GGA-PBEsol gives rubidium tribromide (RbBr₃) in P-1 a unit cell volume (Z = 2) of 331.4 Å³.
r2SCAN-L predicts that Ge₃Hf₃NiPt₂ in P3m1 has a cell volume V (9 atoms) of 166.6 Å³.
CHGNet 0.3.0 (machine-learned potential) gives AlB2-type hafnium diboride in P6/mmm a unit cell volume (3 atoms) of 29.95 Å³.
r²SCAN predicts that BaGe₂RhRu in I-4m2 has a unit-cell volume of 211.5 Å³, a number of formula units Z of 2 and a volume per atom of 21.15 Å³.